Calculations on Na2Cu5Si4O14 (#2) with r2SCAN+U yield a thermal-conductivity-weighted median phonon mean free path Λ_50 at room temperature (Boltzmann transport, r2SCAN with Hubbard U) of 47.3 nm and a r2SCAN+U BTE 4ph share of heat-carrying phonon scattering at room temperature of 11.4 %.